{"compound": "Eu-123 (Ba2EuCu3O7)", "method": "HSE", "calculated VBM–CBM gap [eV]": 0.00}
{"compound": "KClF2", "space_group": "No. 166", "system": "(11-20) face, 6.5 Å thick layer", "method": "HSEsol", "calculated VBM–CBM gap [eV]": 5.14}
{"compound": "BiF3", "space_group": "No. 194", "method": "HSE", "calculated VBM–CBM gap [eV]": 6.78}
{"compound": "SnSiO4", "space_group": "Cmmm", "system": "-3% biaxial strain in the (001) plane", "method": "QSGW", "calculated VBM–CBM gap [eV]": 6.21}
{"compound": "Rb3PrTb2Se6", "space_group": "No. 12", "method": "HSE", "remark": "4f levels left out", "calculated VBM–CBM gap [eV]": 2.67}
{"compound": "CaGeTe2", "space_group": "No. 6", "method": "r²SCAN", "calculated VBM–CBM gap [eV]": 1.12}
{"compound": "BaSr8CaSi4Se8", "space_group": "No. 31", "method": "HSE", "calculated VBM–CBM gap [eV]": 1.62}
{"compound": "AlPS4", "space_group": "I-4", "method": "r²SCAN+rVV10", "calculated VBM–CBM gap [eV]": 2.65}
{"compound": "Mg2ZrTiO6", "space_group": "No. 146", "system": "under biaxial strain of -1.2% in the (11-20) plane", "method": "GGA-PBEsol", "calculated VBM–CBM gap [eV]": 3.54}
{"compound": "C26H10F4S4", "space_group": "No. 14", "system": "pressurized to 2 GPa", "method": "RS-DDH", "calculated VBM–CBM gap [eV]": 3.15}
{"compound": "C6H18F4O2P2Si", "space_group": "No. 14", "method": "HSE", "calculated VBM–CBM gap [eV]": 8.15}
{"compound": "TmAu3", "space_group": "Pmmn", "method": "HSE", "remark": "4f levels left out", "calculated VBM–CBM gap [eV]": 0.00}